First-principles data

compound; space group; case; method; calculated least direct gap by G0W0, before the exciton [eV]
Bi₂O₂(SO₄); C2/c; gap: G0W0; G0W0@r2SCAN; 4.72